tetragonal NiPt8 (I4/mmm)
functional: r²SCAN
N(EF): 0.88 per eV per atom

Ac2TlIn (Fm-3m)
functional: r²SCAN
N(EF): 0.66 per eV per atom

tetragonal CeGdAs (I4/mmm)
functional: r²SCAN
N(EF): 1.00 per eV per atom

orthorhombic Sc6InSi2 (Immm)
functional: r²SCAN
N(EF): 0.68 per eV per atom

orthorhombic Sc2Pd3Si2 (Pbam)
functional: r²SCAN
N(EF): 0.30 per eV per atom

monoclinic Ca2MgIr2Sn3 (Cm)
functional: r²SCAN
N(EF): 0.42 per eV per atom

monoclinic Ca2HfTaAs4 (P2/m)
functional: r²SCAN
N(EF): 0.30 per eV per atom

monoclinic YNi3CuAl (P2/m)
functional: r²SCAN
N(EF): 0.60 per eV per atom

HfTi5Al3 (P63/mcm)
functional: r²SCAN
N(EF): 1.00 per eV per atom

tetragonal Y4HfN5 (I4)
functional: r²SCAN
N(EF): 0.14 per eV per atom

monoclinic Y3In2Al4 (C2/m)
functional: r²SCAN
N(EF): 0.35 per eV per atom

tetragonal BaIrIn5 (P4/mmm)
functional: r²SCAN
N(EF): 0.32 per eV per atom